chalcopyrite MgSnSb2 was studied in AMSET without the carriers' screening of phonons (r2SCAN's bands fitted to HSE06's, with spin-orbit coupling), where its ratio of POP to total scattering rate for holes in the pristine crystal at T = 600 K equals 86 %, its p-type power factor anisotropy at 600 K (AMSET, best-axis peak over worst-axis value at the same doping) equals 1.0, its AMSET best-axis power factor S²σ at optimal hole doping at 600 K equals 27.3 μW/(cm K²), its hole conductivity σp from AMSET (10¹⁹ holes/cm³, 600 K) equals 127 S/cm and its AMSET-calculated mobility at 600 K for a hole concentration of 10¹⁹ cm⁻³ equals 79 cm²/(V s).